Simulation summary

Task: estimate the HSE06 with spin–orbit coupling result for negative charge carriers (e⁻) in BiGa3(BO3)4 (R32, rhombohedral).
Answer: absolute Seebeck coefficient S(T = 600 K) at doping level N = 1e+18 cm⁻³ -766 uV/K, absolute Seebeck coefficient S(T = 600 K) at doping level N = 1e+19 cm⁻³ -568 uV/K, absolute Seebeck coefficient S(T = 600 K) at doping level N = 1e+20 cm⁻³ -369 uV/K and absolute Seebeck coefficient S(T = 600 K) at doping level N = 1e+21 cm⁻³ -169 uV/K

Q: What does r2SCAN with spin–orbit coupling give for negative charge carriers (e⁻) in ordered GeSe0.25S0.75 (P-1, triclinic)?
A: The absolute Seebeck coefficient S(T = 600 K) at doping level N = 1e+18 cm⁻³ is -651 uV/K, the absolute Seebeck coefficient S(T = 600 K) at doping level N = 1e+19 cm⁻³ is -453 uV/K, the absolute Seebeck coefficient S(T = 600 K) at doping level N = 1e+20 cm⁻³ is -262 uV/K and the absolute Seebeck coefficient S(T = 600 K) at doping level N = 1e+21 cm⁻³ is -91 uV/K.

Q: What does r2SCAN with spin–orbit coupling give for holes in TlAlF4 (C2/c, monoclinic)?
A: The absolute Seebeck coefficient S(T = 600 K) at doping level N = 1e+18 cm⁻³ is 818 uV/K, the absolute Seebeck coefficient S(T = 600 K) at doping level N = 1e+19 cm⁻³ is 620 uV/K, the absolute Seebeck coefficient S(T = 600 K) at doping level N = 1e+20 cm⁻³ is 421 uV/K and the absolute Seebeck coefficient S(T = 600 K) at doping level N = 1e+21 cm⁻³ is 223 uV/K.

Q: What does r2SCAN with spin–orbit coupling give for negative charge carriers (e⁻) in ordered Mg0.125Cd0.875Te (F-43m, cubic)?
A: The absolute Seebeck coefficient S(T = 600 K) at doping level N = 1e+18 cm⁻³ is -302 uV/K, the absolute Seebeck coefficient S(T = 600 K) at doping level N = 1e+19 cm⁻³ is -130 uV/K and the absolute Seebeck coefficient S(T = 600 K) at doping level N = 1e+20 cm⁻³ is -42 uV/K.

Q: What does HSE06 with spin–orbit coupling give for negative charge carriers (e⁻) in orthorhombic Ga2Se3 (Imm2, orthorhombic)?
A: The absolute Seebeck coefficient S(T = 600 K) at doping level N = 1e+18 cm⁻³ is -363 uV/K, the absolute Seebeck coefficient S(T = 600 K) at doping level N = 1e+19 cm⁻³ is -181 uV/K and the absolute Seebeck coefficient S(T = 600 K) at doping level N = 1e+20 cm⁻³ is -102 uV/K.

Task: estimate the r2SCAN with spin–orbit coupling result for holes in Ba3Bi2TeO9 (P-3c1, trigonal).
Answer: absolute Seebeck coefficient S(T = 600 K) at doping level N = 1e+18 cm⁻³ 702 uV/K, absolute Seebeck coefficient S(T = 600 K) at doping level N = 1e+19 cm⁻³ 503 uV/K, absolute Seebeck coefficient S(T = 600 K) at doping level N = 1e+20 cm⁻³ 305 uV/K and absolute Seebeck coefficient S(T = 600 K) at doping level N = 1e+21 cm⁻³ 108 uV/K

Task: estimate the r2SCAN with spin–orbit coupling result for electrons in CuNbN2 (R-3m) (remark: The undoped crystal's own electrons and holes change the coefficient by 10 μV/K or more up to 10¹⁸ per cm³ at 600 K and up to 10¹⁹ at 900 K, and the second set's often at heavier doping and lower temperature too. Those values hang on the gap, and on giving electrons and holes the same relaxation time. r2SCAN usually makes a gap too narrow. HSE06 gives these bands a gap of 1.12 eV).
Answer: absolute Seebeck coefficient S(T = 600 K) at doping level N = 1e+18 cm⁻³ -324 uV/K, absolute Seebeck coefficient S(T = 600 K) at doping level N = 1e+19 cm⁻³ -394 uV/K, absolute Seebeck coefficient S(T = 600 K) at doping level N = 1e+20 cm⁻³ -217 uV/K and absolute Seebeck coefficient S(T = 600 K) at doping level N = 1e+21 cm⁻³ -96 uV/K

Q: What does HSE06 with spin–orbit coupling give for negative charge carriers (e⁻) in YCuPb (P6_3mc, hexagonal)?
A: The absolute Seebeck coefficient S(T = 600 K) at doping level N = 1e+18 cm⁻³ is -27 uV/K, the absolute Seebeck coefficient S(T = 600 K) at doping level N = 1e+19 cm⁻³ is -27 uV/K, the absolute Seebeck coefficient S(T = 600 K) at doping level N = 1e+20 cm⁻³ is -27 uV/K and the absolute Seebeck coefficient S(T = 600 K) at doping level N = 1e+21 cm⁻³ is -27 uV/K.